DFT results

Within HSE06, Co₂RhCl₈ (#12) is found to have a max. abs. magnetic moment per Co atom (within atomic spheres) of 2.66 Bohr magnetons and a max. abs. magnetic moment per Rh atom (within atomic spheres) of 0.53 Bohr magnetons. Ba₂LaTaO₆ (#148) was studied in HSE06, where its volume equals 16.1 Å³/atom. C₈H₁₄N₂O₇ (#2) was studied in r²SCAN+rVV10 shifted to the HSE06 gap, where its long-wavelength refractive index equals 1.62, its high-frequency dielectric constant equals 2.64, its optical constant n at 589 nm equals 1.64, its zero-frequency electronic birefringence Δn(0) equals 0.155, its double refraction for 589 nm light equals 0.166 and its constringence equals 47. ordered Hg₀.₇₅Mg₀.₂₅S₀.₂₅Te₀.₇₅ (#160) was studied in SG4, where its formation energy from the elements equals -0.24 eV/atom. Within HSE06, interstitial H in Mg6TiO8 (Fm-3m) is found to have a donor level (+/0) above E_v of 4.29 eV and a donor level (+/0) below E_c of 1.18 eV. La₄InTe₃ (#139) was studied in r²SCAN+rVV10 (remark: metallic, and in good metals electrons carry most of the heat), where its K/G equals 1.94, its P-wave velocity V_P equals 3.83 km s⁻¹, its transverse sound velocity equals 2.12 km s⁻¹, its mean sound velocity v_m equals 2.36 km s⁻¹, its T_D equals 216 K and its minimum phonon thermal conductivity equals 0.43 W/(m·K). Within r2SCAN, Ir₂HfAl (#123) is found to have a DOS at E_F with SOC of 0.24 per eV per atom and a cohesion energy calculated with SO coupling of 6.60 eV/atom. Within r2SCAN, LaYNi₂Ge₂ (#164) is found to have an electronic DOS at the Fermi energy of 0.89 per eV per atom. Within Boltzmann equation in r²SCAN+rVV10, with Au's mass set to 107.9, AuAlGeTe₄ (#82) (temperature: 300, mass of: Au, mass: 107.9) is found to have a share of κ_lat due to interband phonon tunnelling at room temperature (r2SCAN, Boltzmann equation, mass substitution on one element) of 2.98 %, a r2SCAN BTE 4ph share of heat-carrying phonon scattering at room temperature with mass substitution on one element of 19.4 %, a mean free path Λ_50 at which the normalized cumulative κ_lat reaches 0.5 (r²SCAN BTE, one element's mass modified, T = 300 K) of 54.5 nm, a lattice thermal conductivity along the a axis at room temperature from the Boltzmann transport equation in r2SCAN with the atomic mass of one element changed of 2.09 W/(m·K), a b-axis lattice thermal conductivity at room temperature (BTE, r2SCAN) with the atomic mass of one element changed of 2.09 W/(m·K) and a r²SCAN Boltzmann transport lattice thermal conductivity κ_lat along c at room temperature with an artificial mass for one element of 1.89 W/(m·K). Within r²SCAN+rVV10, FrGdSe₄ (#125) is found to have a Gd-projected spin moment magnitude from a calculation with spin-orbit coupling of 6.99 Bohr magnetons. Within r2SCAN, Ba₂Ni₄Ga₃Sn (#115) is found to have an unscreened plasma frequency of 3.70 eV, a √⟨v_F²⟩ of 4.07 ×10⁵ m/s, an electrical resistivity times electron MFP of 15.6 ×10⁻¹⁶ Ω m², a ħω_p,min of 2.13 eV, a maximum plasma energy ħω_p of 4.27 eV and an electrical resistivity times electron mean free path (ρ·λ) for transport along the best axis of 11.7 ×10⁻¹⁶ Ω m². ZnPdV₂O₆ (#1) was studied in r²SCAN+U, where its formation energy from the elements equals -1.86 eV/atom. Sr5Sn3 (I4/mcm) was studied in r2SCAN, where its L* value equals 77, its CIELAB red-green coordinate a* equals -1, its CIELAB yellow-blue coordinate b* equals 0.00 and its C*_ab equals 1. Sc₅Zr₅Ga₆ (#38) was studied in r2SCAN, where its volume equals 20.4 Å³/atom. Within r²SCAN+D4, the (0001) α-GaGeTe surface is found to have a VBM depth below vacuum of 5.17 eV. CaMgSe₂ (#166) was studied in r2SCAN, where its one-dimensional rms displacement of Ca atoms at 0 K equals 0.051 angstrom, its one-dimensional rms displacement of Mg atoms at 0 K equals 0.064 angstrom and its one-dimensional rms displacement of Se atoms at 0 K equals 0.043 angstrom.